Calculated properties

C₆H₈BaN₆O₈ (P-1) | r²SCAN+rVV10 | electrons per atom (filled shells, Ba 5p): 6.0 | band centre from the valence band top (filled shells, Ba 5p): -9.67 eV | electrons per atom (filled shells, C 2p): 1.8 | band centre from the valence band top (filled shells, C 2p): -6.33 eV | electrons per atom (filled shells, O 2p): 4.8 | band centre from the valence band top (filled shells, O 2p): -2.80 eV
La4SiBiN (Cmcm) | r²SCAN+rVV10 | electrons per atom (filled shells, Bi 6s): 1.6 | band centre from the Fermi level (filled shells, Bi 6s): -11.04 eV | electrons per atom (filled shells, Bi 6p): 3.7 | band centre from the Fermi level (filled shells, Bi 6p): -2.59 eV | electrons per atom (filled shells, N 2p): 3.8 | band centre from the Fermi level (filled shells, N 2p): -3.32 eV
BaRu₄Sn₆ (I-42m) | DFT-r2SCAN | electrons per atom (filled shells, Ba 5p): 5.9 | band centre from the Fermi level (filled shells, Ba 5p): -13.05 eV | electrons per atom (filled shells, Ru 4d): 7.6 | band centre from the Fermi level (filled shells, Ru 4d): -1.88 eV | electrons per atom (filled shells, Sn 5s): 1.5 | band centre from the Fermi level (filled shells, Sn 5s): -7.10 eV
Sr₂Ni(BO₃)₂ (C2/m) | r²SCAN+U | electrons per atom (filled shells, Ni 3d): 8.2 | band centre from the valence band top (filled shells, Ni 3d): -2.50 eV | electrons per atom (filled shells, B 2p): 1.0 | band centre from the valence band top (filled shells, B 2p): -4.33 eV | electrons per atom (filled shells, O 2p): 5.1 | band centre from the valence band top (filled shells, O 2p): -2.61 eV